Calculated properties

laurite (RuS<sub>2</sub>), phosphorus-on-sulfur substitution, under the most favorable growth conditions for the defect; r2SCAN with HSE06 band edges (remark: further charges may be stable); formation energy with Fermi level at valence band top (charge 0) 1.93 eV; formation energy with Fermi level at valence band top (charge -1) 1.99 eV
orthorhombic Gd<sub>2</sub>In<sub>5</sub> (Cmmm, orthorhombic); r²SCAN; net moment 0.00 μB per atom